Simulation summary

formula & symmetry & theory & result \\
\hline
Cr3MnAl2 & P4mm, tetragonal & r2SCAN & unit cell volume (Z = 1) 81.90 Å³ \\
TiSi31C32 & P-43m, cubic & HSE06 & volume of the unit cell 663.0 Å³; number of formula units Z 1 \\
Y3Pd2Zn4 & C2/m & r2SCAN & conventional cell volume 357.9 Å³; number of atoms in the cell 18; volume per atom 19.88 Å³ \\
KNaMn2O4 & C2/m, monoclinic & r²SCAN+rVV10 & cell volume V 185.8 Å³; number of formula units Z 2 \\